DFT results

r²SCAN run on magnesium cadmium sulfide (MgCdS2) (P-4m2) finished: m_n* parallel to the (001) plane = 0.25 m0, electron effective mass along the c axis = 0.27 m0